| formula | symmetry | system | functional | remark | result |
|---|---|---|---|---|---|
| Li$_6$PO$_5$I | F-43m | - | DD-PBE0 | - | calculated smallest direct gap 8.310 eV |
| Ba$_2$Sb$_2$Te | I4/mmm | - | r²SCAN+rVV10 | - | reflectance at a wavelength of 450 nm 24 %; reflectance at a wavelength of 550 nm 28 %; reflectance at a wavelength of 633 nm 52 %; reflectance at a wavelength of 650 nm 56 % |
| Zr$_3$RuRh$_2$Ga$_3$ | P-62m | - | r2SCAN | - | electric field gradient V$_{zz}$ at Zr -2.14 ×10²¹ V/m²; Zr quadrupolar asymmetry parameter η$_Q$ 0.21; abs(C$_Q$) for Zr 9.10 MHz; highest Zr NQR frequency 2.70 MHz; electric field gradient V$_{zz}$ at Ru 16.6 ×10²¹ V/m²; Ru quadrupolar asymmetry parameter η$_Q$ 0.00 |
| Ag$_2$W$_2$O$_7$ | P-1 | $\mathrm{O_{i}}$ | r²SCAN with HSE06 band edges | - | emission FWHM at 300 K for electron capture in charge state 0 0.48 eV |
| Ti5Si2As2 | Cmce | - | r2SCAN | - | interband ε$_2$ at 0.5 eV 75; interband ε$_2$ at 0.75 eV 50; interband ε$_2$ at 1 eV 37; interband ε$_2$ at 1.25 eV 27; interband ε$_2$ at 1.5 eV 22; interband ε$_2$ at 2 eV 14 |
| Ag3BiTe4 | I4/mmm | - | PET-OMat-S (machine-learned potential) | - | G$_{Hill}$ 17.52 GPa; aggregate Young's modulus Y (VRH) 47.24 GPa; single-crystal elastic constant C11 101.5 GPa; single-crystal elastic constant C12 23.29 GPa; single-crystal elastic constant C13 24.06 GPa; single-crystal elastic constant C33 123.5 GPa |
| RbMo(SO4)2 | P-3 | at T = 300 K | r²SCAN+U | - | isochoric heat capacity per unit volume 1.86 MJ/(m³ K) |
| CsKLi$_2$ZrS$_4$ | P2 | - | HSE06 | - | wavenumber of the lowest-lying optical phonon at the Brillouin zone centre (negative if imaginary) 17.59 cm-1 |
| MgZr$_2$Cu$_2$ | P4/mbm | - | r2SCAN | - | worst-axis resistivity scaling figure of merit ρ$_0$ × λ 22.9 ×10⁻¹⁶ Ω m² |
| Pd$_7$GeSb$_2$ | I4/mmm | - | r2SCAN | metallic, and in good metals electrons carry most of the heat | ratio of bulk modulus to shear modulus 3.04; speed of longitudinal sound waves 4.56 km/s; transverse sound velocity 2.18 km/s; average sound velocity 2.45 km/s; T$_{Debye}$ 282 K; κ$_{ph}$,min 0.74 W/m·K |
| SiO$_2$(110) [I-42d] covered by SrMg$_2$N$_2$(10-11) | - | - | r²SCAN+rVV10 with HSE06 band edges | - | band offset VBM(film) − VBM(substrate) 3.81 eV; band offset CBM(film) − CBM(substrate) -1.07 eV |
| double perovskite Cs$_2$NaLaCl$_6$ | - | - | r²SCAN+rVV10 | - | occupied Cl 3p band centre relative to the VBM -0.84 eV |
| C$_{21}$H$_{14}$ClNO | P-1 | - | r²SCAN+rVV10 | - | m*$_h$ (8° off [10−1]) 7.0 mₑ; effective hole mass along a direction tilted 24° from the normal to the b–c plane 30 mₑ; hole effective mass at 6° from the normal to the ac plane 42 mₑ |
| MgCrSi2O6 | C2/c | - | r²SCAN+U | - | average net Bader charge per Mg atom 1.78 e; average net Bader charge per Cr atom 1.52 e; average net Bader charge per Si atom 3.32 e; average net Bader charge per O atom -1.65 e |
| CdCl2-type NiI2 | R-3m | - | r²SCAN+U+rVV10 | - | electron band mass 2.00 mₑ |
| CdGa$_2$SnAs$_4$ | I-42m | T = 600 K | r²SCAN+rVV10 | - | κ$_L$ 5.1 W/m·K; isotopically pure κ$_{ph}$ 5.1 W/m·K; κ$_L$ at 100 nm grain size 2.9 W/m·K; thermal diffusivity of the lattice 3.1 mm²/s; isochoric heat capacity per unit volume 1.62 MJ/(m³ K); anharmonic linewidth/frequency (heat-capacity-weighted, %) 2.2 |
| Co-1212 (Sr$_2$YCu$_2$CoO$_7$) | - | - | HSE06 | - | size of the largest magnetic moment inside any cobalt atomic sphere 2.84 μB; size of the largest magnetic moment inside any copper atomic sphere 0.68 μB; size of the largest magnetic moment inside any oxygen atomic sphere 0.23 μB |
| Zn2AuInS4 | I-42m | - | r2SCAN | - | electron band mass 0.15 mₑ |
| BaPtF | R-3m | T = 600 K | r2SCAN | - | force from third-order IFCs as % of that from second-order IFCs at classical thermal displacements 27; percentage contribution of four-phonon processes to the scattering of heat-carrying phonons 13; off-diagonal contribution to lattice thermal conductivity in percent 4 |
| Ni$_9$AlGe$_2$ | P4/mmm | - | r2SCAN | - | Re ε$_r$ at 633 nm wavelength -14; Im(ε) at 633 nm 28 |
| C12H12O2 | P21/c | - | r²SCAN+rVV10 | - | stiffness matrix element C$_{46}$ -1.2 GPa |
| Ta$_3$B$_2$(100) grown on Sc$_2$S$_3$(001) | - | - | r²SCAN+rVV10 | - | shortest film–substrate distance 2.33 Å; interface dipole Δ -0.59 eV |
| ordered Mg$_{0.5}$Cd$_{0.25}$Zn$_{0.25}$Te | I-42m | -2% (001) biaxial strain | HSE06 | - | calculated smallest direct gap 2.423 eV; E(ε) − E(0) 4.148 meV per atom; average in-plane stress (σ$_{xx}$ + σ$_{yy}$)/2 (tensile > 0) -0.955 GPa |
| BaTi2F10 | C2/c | - | r2SCAN | - | rms vibrational amplitude of barium along a single axis at T = 0 K 0.039 Å; rms vibrational amplitude of titanium along a single axis at T = 0 K 0.041 Å; rms vibrational amplitude of fluorine along a single axis at T = 0 K 0.067 Å |